Calculated properties

## monoclinic PNO2F6 (space group C2/m), at 0.5 GPa
G0W0+BSE results
binding energy of the lowest direct exciton: 3.192 eV
energy of the lowest bright exciton: 7.588 eV
refractive index at 589 nm with excitons: 1.378

## Li2YO6I (space group R-3), at 12 GPa
HSE06+BSE results
binding energy of the lowest direct exciton: 1.578 eV
energy of the lowest bright exciton: 4.713 eV
refractive index at 589 nm with excitons: 1.949

## tetragonal GeTiO3 (space group P4mm), at 8 GPa
HSE06+BSE results
binding energy of the lowest direct exciton: 0.376 eV
refractive index at 589 nm with excitons: 2.655

## rhombohedral SrMg2Nb2O8 (space group R3m)
HSE06+BSE results
binding energy of the lowest direct exciton: 0.939 eV
energy of the lowest bright exciton: 4.393 eV
refractive index at 589 nm with excitons: 1.986

## monoclinic C2HgN2Te2 (space group P21/c)
G0W0+BSE results
binding energy of the lowest direct exciton: 0.728 eV
energy of the lowest bright exciton: 3.168 eV
refractive index at 589 nm with excitons: 2.209

## monoclinic Sr3V2O8 (space group C2)
HSE06+BSE results
binding energy of the lowest direct exciton: 1.908 eV
energy of the lowest bright exciton: 3.875 eV
refractive index at 589 nm with excitons: 2.001

## KAuC2 (space group P4/mmm)
HSE06+BSE results
binding energy of the lowest direct exciton: 0.755 eV

## monoclinic C8H18As2O4 (space group C2/m), at 1 GPa
HSE06+BSE results
binding energy of the lowest direct exciton: 3.323 eV
energy of the lowest bright exciton: 4.313 eV